According to LDA, trigonal P<sub>2</sub>Se<sub>3</sub> [P-3m1, #164] has a formation energy of 0.00 eV per atom. According to r2SCAN, rhombohedral ScV<sub>2</sub>C<sub>2</sub> [R-3m, #166] has a volume of 11.5 Å³ per atom.